{"formula": "FeZr6Si2", "sg": "P-62m", "xc": "DFT (r2SCAN)", "orbital-resolved DOS at EF for Zr 4d (eV⁻¹ per Zr atom)": 1.06, "orbital-resolved DOS at EF for Fe 3d (eV⁻¹ per Fe atom)": 0.82, "orbital-resolved DOS at EF for Si 3p (eV⁻¹ per Si atom)": 0.18}
{"formula": "CaSrF4", "sg": "I4_1/amd", "xc": "PET-MAD-S 1.6 (machine-learned potential)", "lowest zone-center optical phonon frequency (negative if imaginary) [1/cm]": 124.7}